NbPt2 (Immm) / DFT (r2SCAN) / vibrational entropy at 50 K 11.4 J/(mol K) / vibrational entropy at 100 K 39.6 J/(mol K) / vibrational entropy at 200 K 82.8 J/(mol K) / vibrational entropy at 298 K 111.0 J/(mol K) / vibrational entropy at 600 K 162.3 J/(mol K) / vibrational entropy at 1000 K 200.1 J/(mol K)
Ru4VTi5 (P4/mmm, tetragonal) / DFT (r2SCAN) / energy above the convex hull 0.0 meV per atom / cohesive energy per atom 6.02 eV/atom / density of states at the Fermi level 0.48 per eV per atom / Sommerfeld constant without mass enhancement 11.4 mJ/(mol K²) / theoretical density 7.84 g/cm3